crystal, space group, method, result
AgRuO4, "I41/a, no. 88", r2SCAN, single-crystal elastic constant C16 -1.2 GPa
LaPdCu, "P-6m2, no. 187", r2SCAN, single-crystal elastic constant C11 122 GPa; single-crystal elastic constant C12 104 GPa; single-crystal elastic constant C13 59.1 GPa; single-crystal elastic constant C33 89.2 GPa; single-crystal elastic constant C44 20.1 GPa
AgCdAlTe3, "Cm, no. 8", r2SCAN+rVV10, single-crystal elastic constant C46 -4.8 GPa
SrCaAl4O8, "Imm2, no. 44", r2SCAN, single-crystal elastic constant C44 60.1 GPa; single-crystal elastic constant C55 50.4 GPa; single-crystal elastic constant C66 43.7 GPa